First-principles data

r2SCAN-L predicts that Sb3Te2 (space group R-3m, #166) has a density of states within about 0.4 eV of the Fermi energy of 0.523 states/eV per atom.
MS2 predicts that BeNa2GeS4 (space group I-4, #82) (remark: doubtful: it includes the strain energy of another functional's geometry) has a heat of formation of -1.02 eV atom⁻¹.
r2SCAN with HSE06 band edges predicts that Zr vacancy in reidite (ZrSiO4) (space group I41/a) (in the growth that favours it most) has a charge-state +1 formation energy (E_F at the VB maximum) of 6.89 eV, a charge-state 0 formation energy (E_F at the VB maximum) of 8.38 eV, a charge-state -2 formation energy (E_F at the VB maximum) of 12.10 eV, a charge-state -3 formation energy (E_F at the VB maximum) of 13.55 eV and a charge-state -4 formation energy (E_F at the VB maximum) of 15.85 eV.
r2SCAN meta-GGA predicts that the lanthanum rhodium gallium silicide La2Rh3GaSi4 (space group P-4m2, #115) has a R at λ = 450 nm of 44 %, a R at λ = 550 nm of 45 %, a R at λ = 633 nm of 51 % and a R at λ = 650 nm of 51 %.
r2SCAN meta-GGA predicts that Cu3(P2O7)2 (space group P-1, #2) has a heat of formation of -1.74 eV atom⁻¹.
r2SCAN+rVV10 predicts that kesterite-type Cu2ZnGeTe4(100) on cubic SrF2(110) has a W_sep of 0.14 J m⁻², a shortest distance across the interface of 3.31 Å and an interfacial dipole of 0.20 eV.
r2SCAN meta-GGA predicts that MgIn2GaSn2 intermetallic (space group Ibam, #72) has a magnitude of e²qQ/h at the In site of 91.6 MHz, a frequency of the uppermost In NQR line of 15.1 MHz, a zz component of the Ga electric-field-gradient tensor in its principal axis system of -1.48 ×10²¹ V/m², a Ga-site field-gradient asymmetry parameter of 0.82, a magnitude of e²qQ/h at the Ga site of 6.12 MHz and a frequency of the uppermost Ga NQR line of 3.39 MHz.
r2SCAN+rVV10 gives C4H2KN5O6 (space group P2_1/c, #14) a bulk elastic modulus of 22 GPa.